Calculated properties

With DFT (r2SCAN), we obtain for Co7Hf (space group No. 123) a field gradient Vzz (Hf) of -5.62 ×10²¹ V/m², a field gradient's asymmetry (Hf) of 0.00, a quadrupole coupling size (Hf) of 458 MHz and a highest NQR line (Hf) of 98.2 MHz. With hybrid DFT (HSE06), we obtain for O11Se2Ta2 (space group No. 166) an electronic permittivity of 3.57, a refractive index of 1.89, a birefringence of 0.121, a reflectance below the gap of 0.095 and an electronic polarisability of 23.4 Å³ per formula unit. Calculations on Hf2Rh3Zr (space group No. 123) with DFT (r2SCAN) yield a formation energy of -0.86 eV per atom. Calculations on Ca2MgAu3Ga4 (space group P-4m2) with DFT (r2SCAN) yield a colour CIELAB (L*) of 84, a colour CIELAB (a*) of -2, a colour CIELAB (b*) of 15 and a colour CIELAB (C*) of 15. Calculations on InMgPt4Sc2 (space group No. 123) with DFT (r2SCAN) yield an elastic constant (C11) of 227 GPa, an elastic constant (C12) of 73.6 GPa, an elastic constant (C13) of 154 GPa, an elastic constant (C33) of 124 GPa, an elastic constant (C44) of 68.0 GPa and an elastic constant (C66) of 9.5 GPa. With DFT (r2SCAN), we obtain for Ag2CaF8 (space group No. 124) a formation energy of -2.04 eV per atom. With DFT (r2SCAN), we obtain for Zr4C5 (space group I4/m) a density of states within about 0.2 eV of the Fermi level of 0.428 states/eV per atom. With HSE06+BSE, we obtain for Al2B2O7Sr (space group No. 155) a binding energy of the lowest direct exciton of 1.195 eV, an energy of the lowest bright exciton of 5.215 eV and a refractive index at 589 nm with excitons of 1.632. With DFT (r2SCAN), we obtain for MnSi2Tb (space group No. 63) (remark: 4f moments left out; the magnetic order is undecided) a largest atomic moment of 2.28 μB, a magnetisation of 0.00 T, a size of the spin polarisation at Fermi level of 0.00 % and a lead of parallel spins over the best other order of -1 meV per magnetic atom. Calculations on AgCrS4Zr (space group No. 74) with DFT (r2SCAN) yield a mean on site force constant (Ag) of 65 N/m, a mean on site force constant (Cr) of 156 N/m, a mean on site force constant (Zr) of 140 N/m and a mean on site force constant (S) of 136 N/m. Calculations on a nitrogen-for-selenium substitution (N_Se) in SSeSi (space group No. 14) with r2SCAN+rVV10 with HSE06 band edges (remark: further charges may be stable) yield a transition level above valence band (0/-1) of 1.09 eV and a transition level below conduction band (0/-1) of 2.60 eV. Calculations on BaSrYWO6 (space group P2) with r2SCAN+U shifted to the HSE06 gap yield a refractive index at 589 nm (along b) of 1.70, a refractive index at 589 nm (at 40° from a) of 1.95 and a refractive index at 589 nm (at 40° from c) of 1.96. With DFT (r2SCAN), we obtain for Al5Ru (space group No. 189) an interband ε2 (0.5 eV) of 7.3, an interband ε2 (0.75 eV) of 6.6, an interband ε2 (1 eV) of 11, an interband ε2 (1.25 eV) of 24, an interband ε2 (1.5 eV) of 24 and an interband ε2 (2 eV) of 39. Calculations on Ba5Bi2 (space group C2/c) with r2SCAN+rVV10 yield a volume of 49.1 Å³ per atom. With r2SCAN+rVV10, we obtain for Sb2SeSn3 (space group No. 14) an electrons per atom (filled shells, Sn 5s) of 1.7, a band centre from the Fermi level (filled shells, Sn 5s) of -6.74 eV, an electrons per atom (filled shells, Sn 5p) of 2.2, an electrons per atom (filled shells, Sb 5s) of 1.6, a band centre from the Fermi level (filled shells, Sb 5s) of -9.38 eV and an electrons per atom (filled shells, Sb 5p) of 3.4. Calculations on Ir3Mn (space group No. 221) with DFT (r2SCAN) yield a largest atomic moment of 3.41 μB, a magnetisation of 0.00 T, a size of the spin polarisation at Fermi level of 0.00 % and a lead of parallel spins over the best other order of -40 meV per magnetic atom. With r2SCAN+rVV10, we obtain for Bi3SbTe2 (space group No. 15) a states at the Fermi level of 0.64 per eV per atom. Calculations on the (201) surface of Hf2Pd2In (space group P4/mbm) with DFT (r2SCAN) yield a work function of 4.00 eV. Calculations on B4Ir2La2Rh3 (space group No. 69) with DFT (r2SCAN) yield a field gradient Vzz (La) of 21.9 ×10²¹ V/m², a field gradient's asymmetry (La) of 0.92, a quadrupole coupling size (La) of 109 MHz, a highest NQR line (La) of 21.3 MHz, a field gradient Vzz (B) of 0.77 ×10²¹ V/m² and a field gradient's asymmetry (B) of 0.49. Calculations on AsB5N3P (space group No. 44) (+1.5% isotropic strain within the (100) plane) with DFT (r2SCAN) yield an energy relative to the unstrained cell of 6.858 meV/atom and a mean in-plane stress, positive in tension of 8.924 GPa. With hybrid DFT (HSE06), we obtain for Ni2O9V4 (space group No. 9) a magnetic moment of 0.13 μB per atom. With r2SCAN+rVV10, we obtain for Y2Se3 (space group Fddd) a percent change of axes for 1 percent of volume (a) of 0.40, a percent change of axes for 1 percent of volume (b) of 0.33 and a percent change of axes for 1 percent of volume (c) of 0.28. With DFT (r2SCAN), we obtain for Ag4Al2In (space group No. 156) a width of hyperbolic range of 0.00 eV and a mean interband ε2 from 800 to 2500 nm of 58. Calculations on Bi2H2STe (space group No. 164) with HSE03 yield a calculated band gap of 0.00 eV. With DFT (r2SCAN), we obtain for Hf2In (space group I4/mmm) a shear modulus of 42.3 GPa, a Young's modulus of 113 GPa, a Poisson ratio of 0.34, a density of 11.9 g/cm³, a hydrostatic bulk modulus of 114 GPa and a universal anisotropy index of 9.9. Calculations on sodium on the barium site (Na_Ba) in Ba4NaO12Sb3 (space group No. 229) (under the most favorable growth conditions for the defect) with r2SCAN with HSE06 band edges (remark: further charges may be stable) yield a formation energy with Fermi level at valence band top (charge +1) of 2.57 eV, a formation energy with Fermi level at valence band top (charge 0) of 2.26 eV and a formation energy with Fermi level at valence band top (charge -1) of 3.06 eV. Calculations on α-ThSi2-type lanthanum digermanide (space group No. 141) (+1% uniaxial strain parallel to [001]) with DFT (PBEsol) (remark: without LO-TO splitting) yield a highest zone-center phonon of 219 cm⁻¹. Calculations on Ag2CaZn2 (space group No. 139) with DFT (r2SCAN) yield a shear modulus of 16.7 GPa, a Young's modulus of 46.2 GPa, a Poisson ratio of 0.38, a density of 6.41 g/cm³, a hydrostatic bulk modulus of 62.8 GPa and a universal anisotropy index of 1.7. Calculations on Al2SeSn (space group No. 122) with r2SCAN+D3(BJ)-ATM yield a volume of 26.6 Å³ per atom. Calculations on GaHf2Zn (space group No. 38) with DFT (r2SCAN) yield a quadrupole coupling size (Ga) of 26.2 MHz and a highest NQR line (Ga) of 13.1 MHz. With DFT (r2SCAN), we obtain for Ag2In4LaPd (space group No. 166) a permittivity at 633 nm (ε1) of -4.2 and a permittivity at 633 nm (ε2) of 24. With r2SCAN+U, we obtain for Cs2F12RbV3 (space group No. 2) a nearest neighbours (V–F) of 1.87 Å, a nearest neighbours (Rb–F) of 2.77 Å and a nearest neighbours (Cs–F) of 2.91 Å.